monoclinic ordered Zr$_{1.5}$Ti$_{0.5}$N in Pm, monoclinic by PET-MAD-S 1.6 (machine-learned potential) -> volume of the conventional unit cell 90.95 Å³, number of atoms in the cell 6
orthorhombic ordered Ga$_{0.625}$Al$_{0.375}$P$_{0.125}$Sb$_{0.875}$ in Pmm2, orthorhombic by DFT (r2SCAN) -> volume of the conventional unit cell (16 atoms) 446.4 Å³
rhombohedral Nb$_2$Zr$_3$N$_5$ in R$\bar{3}$m, rhombohedral by DFT-PBE -> volume of the conventional unit cell (hexagonal axes) 347.0 Å³, number of atoms in the cell 30
orthorhombic Ti$_2$CrIr$_2$CuGa$_2$ in Fmm2, orthorhombic by MACE-MPA-0 (machine-learned potential) -> volume of the conventional unit cell (Z = 8) 899.4 Å³